DFT results

- Ni3GeSe5 [P2/m, #10]: r2SCAN meta-GGA unit-cell volume 320.8 Å³, number of formula units Z 2, volume per atom 17.82 Å³
- Ni3Pt [P63/mmc, #194]: r2SCAN meta-GGA unit-cell volume (Z = 2) 95.60 Å³
- LuSc3C2Cl4 [Pm, #6]: r²SCAN+D3(BJ) unit-cell volume 184.6 Å³, number of atoms in the cell 10, volume per atom 18.46 Å³
- Rb2TiBr5 [P4/mmm, #123]: SevenNet-l3i5 (machine-learned potential) unit-cell volume 310.0 Å³, number of formula units Z 1